DFT results

Within r2SCAN, orthorhombic VWAl (Cmcm, no. 63) is found to have an average V Bader charge of 0.68 e, an average W Bader charge of -1.26 e and an average Al Bader charge of 0.58 e. VIrSn (F-43m) was studied in r2SCAN, where its max. polar LO freq. equals 249 cm-1. Within PBEsol, tetragonal RuCuZn (P4/nmm, no. 129) (at the lattice parameters of RuCuAl) is found to have a lowest zone-centre optic mode frequency (negative when imaginary) of 114.6 cm-1. monoclinic La2NiAuZn (P2_1/m, no. 11) was studied in r2SCAN, where its elastic constant C44 equals 21.2 GPa, its elastic constant C55 equals 18.0 GPa, its elastic constant C66 equals 6.5 GPa, its elastic constant C15 equals 0.9 GPa, its elastic constant C25 equals 6.0 GPa and its elastic constant C35 equals 10.3 GPa. trigonal Sc2TaNbN4 (P3m1, no. 156) (SL with (m, n) = (3, 3)) was studied in HSE06, where its cell volume per atom equals 11 A^3/atom. amorphous Si0.7Ti0.21Al0.09Ox was studied in r2SCAN+rVV10 (remark: a learned potential made the glass; this method failed its lab check; its conductivities tend to be low), where its κ_AF(300 K) equals 0.879 W/mK and its D_th at room temperature equals 0.496 mm²/s. triclinic KH2ICl8 (P-1, no. 2) was studied in r2SCAN+rVV10, where its shortest H–Cl distance equals 1.30 angstrom, its shortest I–Cl distance equals 2.49 angstrom and its shortest K–Cl distance equals 3.12 angstrom. cubic Li3Sb(100) with a cubic TiN(100) overlayer was studied in r2SCAN+rVV10, where its shortest interfacial contact distance equals 1.96 angstrom and its interface dipole potential step ΔV equals 0.432 eV. NiAs-type VS (P6_3/mmc, no. 194) was studied in vdW-DF3-opt1, where its near-Fermi-level density of states (DOS, window half-width ≈ 0.2 eV) equals 0.755 states/eV per atom and its average electron speed at the Fermi level equals 3.605 10⁵ m/s. Within MACE-MPA-0 (machine-learned potential), tetragonal Mo2IrNiGe2 (P-4m2, no. 115) (remark: doubtful: the cell is unstable against strain in DFT) is found to have an elastic tensor component C44 of 39.36 GPa and a Poisson's ratio from the Hill-averaged bulk and shear moduli of 0.436. Within r2SCAN, ThNi2Al3 (P6/mmm) is found to have a mean imaginary dielectric constant ε₂ due to interband transitions at wavelengths of 800 to 2500 nm of 23. Within r2SCAN, orthorhombic Cs2CdP2O7 (Pnma, no. 62) is found to have a cell volume per atom of 19 A^3/atom. Within r2SCAN+rVV10, orthorhombic CsCoAmS3 (Cmcm, no. 63) is found to have a 5p-projected electron count per Cs site in the occupied bands of 6.0, a centroid of the occupied Cs 5p PDOS (E_F = 0) of -8.58 eV, a 3d-projected electron count per Co site in the occupied bands of 7.4, a centroid of the occupied Co 3d PDOS (E_F = 0) of -2.75 eV, a 6d-projected electron count per Am site in the occupied bands of 2.2 and a 5f-projected electron count per Am site in the occupied bands of 6.4. When PtS (P42/mmc) is measured, the optical gap is 0.8 eV (300 K, direct). Within GW (G0W0 from r2SCAN), tetragonal PtS (P4_2/m, no. 84) is found to have a theoretical E_g of 0.9 eV. Within r2SCAN, amorphous Si0.7Hf0.3O2 on GaN (remark: a learned potential made the glass) is found to have an insulator density of 3.71 g/cc and an insulator ε_∞ of 2.46. Within r2SCAN, B2 LiHg is found to have a B_0 of 36 GPa. When CuInSe2 (I-42d) is measured, the band gap is 1.02 eV (chalcopyrite, 300 K). alpha-CuInSe2 was studied in AM05, where its theoretical E_g equals 0.0 eV. Within r2SCAN, orthorhombic La2TeO6 (P2_12_12_1, no. 19) is found to have a wavenumber shift per unit pressure of the highest-lying mode of 6.0 cm-1/GPa, a −∂ln ν/∂ln V for the topmost phonon mode of 0.95, a lowest mode Grüneisen parameter γ_i, excluding modes below 50 cm-1 of -0.7 and a K of 115 GPa. Within r2SCAN, monoclinic Ac5Rh2O12 (C2/m, no. 12) is found to have a theoretical E_g of 0.3 eV. LaGe (Pnma) was studied in r2SCAN, where its resistivity × MFP, worst axis equals 38.9 ×10⁻¹⁶ Ω m². Within r2SCAN, monoclinic Ca2Ag3Ga2 (C2/m, no. 12) is found to have an elastic constant C46 of 0.0 GPa. gamma′-Co4N (uniaxial strain ∥ [001]: -1%) was studied in PBEsol, where its cell volume per atom equals 10 A^3/atom. Within r2SCAN, orthorhombic MnPtZn2 (Pmmn, no. 59) is found to have a cell volume per atom of 14 A^3/atom. rhombohedral Al7N2P5 (R3m, no. 160) was studied in PBEsol, where its elastic tensor component C33 equals 220.9 GPa, its elastic tensor component C44 equals 40.42 GPa, its Poisson's ratio from the Hill-averaged bulk and shear moduli equals 0.305, its H_V (empirical estimate) equals 6.763 GPa, its aggregate compressional wave velocity V_P equals 7.934 km/s and its transverse elastic wave velocity in the polycrystal equals 4.202 km/s.